an optimally tuned hybrid (PBE-based, with a spin-orbit correction) gives triclinic K2ZrO4 (space group P-1) a theoretical excess of the least direct gap over the band gap, by the optimally tuned hybrid of 0.06 eV.

an optimally tuned hybrid (PBE-based, with a spin-orbit correction) gives orthorhombic Cu2LaKSb2S6 (space group Pmn2_1) a theoretical excess of the least direct gap over the band gap, by the optimally tuned hybrid of 0.11 eV.

an optimally tuned hybrid (PBE-based, with a spin-orbit correction) gives La2Ga3AlN6 (space group P1) a theoretical excess of the least direct gap over the band gap, by the optimally tuned hybrid of 0.31 eV.